formula  space group  case  method  maximum power factor divided by relaxation time at 300 K [×10¹⁰ W/(m K² s)]  maximum power factor divided by relaxation time at 600 K [×10¹⁰ W/(m K² s)]  maximum power factor divided by relaxation time at 900 K [×10¹⁰ W/(m K² s)]
tetragonal SiS2  I-42d  electrons  HSE06 + SOC  11  34  62